Simulation summary

formula	symmetry	theory	result
Ag2CdZn3Ga2S8	P1	r2SCAN	highest thickness-shear piezoelectric coupling K² 1.9 %; max. e31,f (clamped film) 0.29 C/m²; highest piezoelectric harvester figure of merit 1.0 GPa
In$_2$MnO$_6$Tl	P1, No. 1	r²SCAN+U	electron DOS mass m$_{de}$ 0.25 m0; N$_C$ (300 K) 3.1e+18 per cm³; energy distance to the next-lowest conduction band with the same spin orientation 0.94 eV; effective mass (holes) 3.9 m0; hole density-of-states effective mass 4.9 m0; effective density of states in the valence band at 300 K 2.8e+20 per cm³